{"compound": "LiBiOSe", "space_group": "No. 129", "method": "MS1", "volume of the conventional unit cell (Z = 2) [Å³]": 142.0, "volume per atom [Å³]": 17.74}
{"compound": "intermetallic Ti3Ta7", "space_group": "No. 12", "method": "DFT (PBEsol)", "volume of the conventional unit cell [Å³]": 344.8, "number of atoms in the cell": 20}
{"compound": "AuGa4S7 (gold gallium sulfide)", "space_group": "No. 31", "method": "r²SCAN+rVV10", "volume of the conventional unit cell [Å³]": 578.9, "number of atoms in the cell": 24}
{"compound": "intermetallic AgCuAl3", "space_group": "No. 156", "method": "PW91", "volume of the conventional unit cell (Z = 1) [Å³]": 84.16}
{"compound": "TiCoZnSb2", "space_group": "R3m", "method": "r²SCAN+rVV10", "volume of the conventional unit cell (hexagonal axes) [Å³]": 318.2, "number of atoms in the cell": 15}
{"compound": "InAg7O4 (indium silver oxide)", "space_group": "No. 12", "method": "DFT (PBEsol)", "volume of the conventional unit cell (24 atoms) [Å³]": 424.0}
{"compound": "intermetallic Ru3RhAl4", "space_group": "No. 47", "method": "DFT (PBEsol)", "volume of the conventional unit cell [Å³]": 105.2, "number of formula units Z": 1, "volume per atom [Å³]": 13.15}
{"compound": "HfS (hafnium sulfide)", "space_group": "No. 194", "method": "vdW-DF-cx", "volume of the conventional unit cell (4 atoms) [Å³]": 66.67}